Calculated properties

When the SnTi₂(001) surface in Pnma (4.3 Å thick) is calculated with r2SCAN meta-GGA, the mean distance to the nearest neighbour is 2.770 Å, the distance between the film's outermost nuclei is 3.033 Å and the shortest distance between two atoms is 2.709 Å.
We ran r2SCAN meta-GGA on ZnBa₂O₃ in C2/c and found that its band edge's slope at 300 K (conduction edge at a fixed lattice) is -0.40 meV/K, its band edge's zero point shift (conduction edge at a fixed lattice) is -148 meV and its band edge's shift at 300 K (conduction edge at a fixed lattice) is -218 meV.
When CaSiF₆·2H₂O in P2₁/c is calculated with r2SCAN meta-GGA, the r2SCAN gap without the coupling is 7.60 eV.
When Ir₂CaSr₃O₉ in P2₁/c is calculated with r2SCAN meta-GGA, the rms displacement at 298 K (Ir, a) is 0.054 Å, the rms displacement at 298 K (Ir, b) is 0.056 Å, the rms displacement at 298 K (Ir, c) is 0.054 Å, the rms displacement at 298 K (O, a) is 0.090 Å, the rms displacement at 298 K (O, b) is 0.094 Å and the rms displacement at 298 K (O, c) is 0.090 Å.